Simulation summary

GeSb2I2 (space group R-3m, #166), temperature: 300, bands: hse06, carriers: holes, doping: 19
functional: phonons at Γ and the response to a field (r²SCAN+rVV10)
static dielectric constant εs (AMSET input): 27.6
effective phonon energy for polar optical scattering: 14 meV

BeO (space group Pbam, #55), temperature: 300, bands: hse06, carriers: holes, doping: 19
functional: phonons at Γ and the response to a field (r²SCAN)
static dielectric constant εs (AMSET input): 6.9
effective phonon energy for polar optical scattering: 136 meV